As (space group Pm-3m) | DFT (PBE) | volumetric mass density 6.11 g/cm^3 | signed distance to the hull of all other phases (positive above) 118 meV/atom | cohesive energy of the solid 2.85 eV/atom | N(EF) 0.44 per eV per atom; vs experiment: As (R-3m): cohesive energy 302 kJ/mol (0 K); As (α, R-3m): density 5.727 g/cm³ (293 K)
BiTe3 (space group R-3m) | optB86b-vdW | volumetric mass density 7.23 g/cm^3 | signed distance to the hull of all other phases (positive above) 23 meV/atom
NaHg3 (space group P63/mmc) | DFT (PBEsol) | volumetric mass density 11.25 g/cm^3 | N(EF) 0.28 per eV per atom
ThC2 (space group C2) | r2SCAN+rVV10 | volumetric mass density 9.17 g/cm^3 | signed distance to the hull of all other phases (positive above) 15 meV/atom | cohesive energy of the solid 7.65 eV/atom | N(EF) 0.34 per eV per atom; vs experiment: ThC2 (monoclinic, C2/c): density 9 g/cm³ (298 K), cohesive energy 7.35 eV per atom (atomization energy from thermochemical data at 298 K)
Sr2MnReO6 (space group I4/mmm) | r2SCAN meta-GGA | volumetric mass density 6.97 g/cm^3 | signed distance to the hull of all other phases (positive above) 10 meV/atom | cohesive energy of the solid 5.63 eV/atom | N(EF) 0.34 per eV per atom
NiV2Te2O10 (space group P-1) | r2SCAN+U | volumetric mass density 5.35 g/cm^3
HfBeC (space group P-6m2) | r2SCAN meta-GGA | volumetric mass density 11.02 g/cm^3 | signed distance to the hull of all other phases (positive above) 107 meV/atom | cohesive energy of the solid 6.57 eV/atom | N(EF) 0.05 per eV per atom
Mg2(PO4)(OH) (space group Pnma) | r2SCAN meta-GGA | volumetric mass density 2.85 g/cm^3 | signed distance to the hull of all other phases (positive above) 6 meV/atom | cohesive energy of the solid 5.19 eV/atom; vs experiment: Mg2(PO4)(OH) (holtedahlite, P31m): density 2.94 g/cm³